DFT results

| Crystal | Symmetry | Functional | Fermi-level density of states [per eV per atom] |
|---|---|---|---|
| orthorhombic Au4Pd3Cr | Immm, #71 | r2SCAN | 0.42 |
| trigonal Sn4Pd9Sr2 | P-3m1, #164 | r2SCAN | 0.44 |